[r²SCAN+rVV10 with HSE06 band edges] In(101) contact on tetragonal GeO2(100), fit 2 (remark: this method failed a lab check: a barrier's change between two metals on one substrate): n-type SBH = -0.324 eV, p-type SBH = 4.07 eV
[r²SCAN+rVV10 with HSE06 band edges] Sr(111)/fluorite-type ThO2(110): n-type SBH = 1.36 eV
[r²SCAN+rVV10 with HSE06 band edges] TaC(100) contact on hexagonal MoTe2(0001) (remark: this method failed a lab check: a barrier's change between two metals on one substrate): n-type SBH = 0.24 eV, p-type SBH = 0.97 eV
[r²SCAN with HSE06 band edges] ZrB12 on GaN(000-1) (remark: this method failed its lab check): n-type SBH = -0.05 eV, p-type SBH = 3.20 eV
[r²SCAN+rVV10 with HSE06 band edges] Pt(111) contact on Sr4P2O(001), fit 3 (remark: this method failed a lab check: a barrier's change between two metals on one substrate): n-type SBH = 0.750 eV, p-type SBH = 1.16 eV
[r²SCAN+rVV10 with HSE06 band edges] β-W(110) contact on AlInAs2(100) [zincblende (110)] (remark: this method failed a lab check: a barrier's change between two metals on one substrate): n-type SBH = 0.521 eV, p-type SBH = 0.877 eV
[r²SCAN+rVV10 with HSE06 band edges] HoMg(110) contact on RuAs2(010) (remark: this method failed a lab check: a barrier's change between two metals on one substrate; 4f levels left out): n-type SBH = 0.07 eV, p-type SBH = 0.93 eV
[r²SCAN+rVV10 with HSE06 band edges] single-layer MoSe2 on a Mo(110) electrode (remark: this method failed a lab check: a barrier's change between two contacts, against spectra): n-type SBH = 0.767 eV, p-type SBH = 1.038 eV
[r²SCAN with HSE06 band edges] TaB/H-terminated diamond(001) Schottky junction (remark: this method failed its lab check): n-type SBH = 4.90 eV, p-type SBH = 0.40 eV
[r²SCAN with HSE06 band edges] PdSb/6H-SiC(000-1) Schottky junction (remark: this method failed its lab check): n-type SBH = 1.00 eV, p-type SBH = 1.91 eV
[r²SCAN with HSE06 band edges] VPt2 on InAlAs2(001) (remark: this method failed its lab check): n-type SBH = 0.69 eV, p-type SBH = 0.67 eV
[r²SCAN+rVV10 with HSE06 band edges] NiSi2(110) contact on cubic GeTe(100) (remark: this method failed a lab check: a barrier's change between two metals on one substrate): n-type SBH = 0.490 eV, p-type SBH = -0.209 eV
[r²SCAN+rVV10 with HSE06 band edges] RhTe(10-11) contact on triclinic HfZrO4(001) [baddeleyite (001)] (remark: this method failed a lab check: a barrier's change between two metals on one substrate): n-type SBH = 1.66 eV, p-type SBH = 3.70 eV
[r²SCAN+rVV10 with HSE06 band edges] C2/m NbSb2(001) on Ia-3 Lu2O3(110) (remark: this method failed a lab check: a barrier's change between two metals on one substrate): n-type SBH = 1.41 eV, p-type SBH = 4.31 eV
[r²SCAN with HSE06 band edges] ScGe on Si(111): n-type SBH = 0.25 eV, p-type SBH = 0.87 eV
[r²SCAN with hybrid band edges] amorphous Sc0.9Zr0.1O1.55 on Si (remark: a learned potential made the glass; this method failed its lab check): conduction band offset (insulator minus the semiconductor) = 1.635 eV, valence band offset (barrier for holes from the semiconductor into the insulator) = 3.072 eV
[r²SCAN with HSE06 band edges] W on InP(001) (remark: this method failed a lab check: a barrier's change between two contacts on one III–V crystal; this method failed a lab check: a barrier's change between two nitrides or other such compounds on Si or Ge): n-type SBH = 0.26 eV, p-type SBH = 1.08 eV
[r²SCAN+rVV10 with HSE06 band edges] CoAl(110)/BN(110) (zinc blende type): n-type SBH = 3.05 eV
[r²SCAN with HSE06 band edges] ZrPd3/Si(111) Schottky junction (remark: this method failed its lab check): n-type SBH = 0.70 eV, p-type SBH = 0.42 eV
[r²SCAN+rVV10 with HSE06 band edges] Pt(111) contact on Bi2O2Se(101), fit 4 (remark: this method failed a lab check: a barrier's change between two metals on one substrate): n-type SBH = 0.0712 eV, p-type SBH = 0.877 eV
[r²SCAN+rVV10 with HSE06 band edges] monolayer MoS2 on Sb(0001) (remark: this method failed a lab check: a barrier's change between two contacts, against spectra): n-type SBH = 0.201 eV, p-type SBH = 1.877 eV
[r²SCAN with hybrid band edges] a-SiO1.71N0.19 on single-layer WS2 (remark: a learned potential made the glass; this method failed its lab check): conduction band offset (insulator minus the semiconductor) = 2.929 eV, valence band offset (barrier for holes from the semiconductor into the insulator) = 3.527 eV
[r²SCAN+rVV10 with HSE06 band edges] Fe(110)/rutile-type SnO2(110): n-type SBH = -0.352 eV
[r²SCAN+rVV10 with HSE06 band edges] HfB2(10-11) contact on BeS(110) (remark: this method failed a lab check: a barrier's change between two metals on one substrate): n-type SBH = 1.41 eV, p-type SBH = 2.67 eV